First-principles data

Crystal & Space group & Method & D(E) averaged from about 0.4 eV below to about 0.4 eV above EF [states/eV per atom] \\
\hline
Mg3La & Fm-3m & DFT-LDA & 0.511 \\